Calculated properties

When Ta on Zr's site in orthorhombic-I ZrO2 (Pbca) (in the growth that favours it most) is calculated with r²SCAN with HSE06 band edges, the formation energy with Fermi level at valence band top (charge +1) is -3.83 eV and the formation energy with Fermi level at valence band top (charge -1) is 5.86 eV.
When a native F interstitial in F3 O1 Sb1 (P-1, no. 2) (in equilibrium with the competing phases the host would decompose into) is calculated with r²SCAN+rVV10 with HSE06 band edges, the formation energy with Fermi level at valence band top (charge 0) is 2.50 eV and the formation energy with Fermi level at valence band top (charge -1) is 4.52 eV.